When TaRuFeZn (space group Imm2, orthorhombic) is calculated with PBEsol+DMFT, the Sommerfeld constant is 19.404 mJ/(mol K²).
When Co$_9$Ge$_4$B$_2$ (space group I$\bar{4}$2m, tetragonal) is calculated with r2SCAN, the energy above the ground-state hull is 25 meV/atom, the atomization energy per atom is 4.80 eV atom⁻¹, the N(E$_F$) is 0.40 per eV per atom, the Sommerfeld parameter γ from the bare DOS at E$_F$ is 14.2 mJ/(mol K²) and the volumetric mass density is 8.73 g cm⁻³.
When Ba2AlTaO6 (space group P4/mmm) is calculated with r2SCAN, the lowest q = 0 optical phonon frequency ν$_{opt}$ (minus sign if imaginary) is 106.2 1/cm, the direction-averaged CLTE at 300 K is 9.643 ppm/K, the thermodynamic Grüneisen parameter γ$_{th}$ at 300 K is 1.932, the constant-pressure heat capacity (Cp) at 300 K is 203.4 J/(mol K) and the S_298.15 is 211.9 J/(mol K).
We ran r2SCAN on YFe$_4$Ge$_2$ (space group P4$_2$/mnm, tetragonal) and found that its energy above the ground-state hull is 69 meV/atom, its atomization energy per atom is 4.64 eV atom⁻¹, its N(E$_F$) is 0.51 per eV per atom, its Sommerfeld parameter γ from the bare DOS at E$_F$ is 8.33 mJ/(mol K²) and its volumetric mass density is 7.14 g cm⁻³.
When Ta$_2$MoSe$_4$Te$_2$ (space group P3m1, trigonal) is calculated with PBEsol+DMFT, the Sommerfeld constant is 14.922 mJ/(mol K²).
When a (10$\bar{1}$0)-oriented film of CoPt (≈9 Å thick, Pt → Al substitution at the outermost Pt sites) is calculated with PBEsol+DMFT, the Sommerfeld constant is 38.82 mJ/(mol K²).
We ran r2SCAN on ScCoAl (space group P$\bar{6}$2m, hexagonal) and found that its energy above the ground-state hull is 70 meV/atom, its atomization energy per atom is 4.52 eV atom⁻¹, its N(E$_F$) is 0.55 per eV per atom, its Sommerfeld parameter γ from the bare DOS at E$_F$ is 3.90 mJ/(mol K²) and its volumetric mass density is 4.64 g cm⁻³.
We ran r2SCAN on Cu$_2$MnGe (space group P4/mmm, tetragonal) and found that its energy above the ground-state hull is 14 meV/atom, its atomization energy per atom is 3.80 eV atom⁻¹, its N(E$_F$) is 0.28 per eV per atom, its Sommerfeld parameter γ from the bare DOS at E$_F$ is 2.64 mJ/(mol K²) and its volumetric mass density is 8.15 g cm⁻³.
When V$_2$IrN (space group R3m, rhombohedral) is calculated with r2SCAN, the energy above the ground-state hull is 55 meV/atom, the atomization energy per atom is 6.24 eV atom⁻¹, the N(E$_F$) is 0.73 per eV per atom, the Sommerfeld parameter γ from the bare DOS at E$_F$ is 6.84 mJ/(mol K²), the volumetric mass density is 11.45 g cm⁻³ and the formation energy per atom including spin-orbit coupling is -0.927 eV atom⁻¹.
We ran PBEsol+DMFT on Ir$_2$PtNi (space group I$\bar{4}$m2, tetragonal) and found that its Sommerfeld constant is 15.104 mJ/(mol K²).
When La$_3$MgCo$_8$ (space group P3m1, trigonal) is calculated with r2SCAN, the energy above the ground-state hull is 131 meV/atom, the atomization energy per atom is 4.19 eV atom⁻¹, the N(E$_F$) is 0.64 per eV per atom, the Sommerfeld parameter γ from the bare DOS at E$_F$ is 18.1 mJ/(mol K²) and the volumetric mass density is 7.73 g cm⁻³.
We ran PBEsol+DMFT on CoCu$_2$ (space group P2$_1$/m, monoclinic) (remark: not the ground state) and found that its Sommerfeld constant is 50.46 mJ/(mol K²).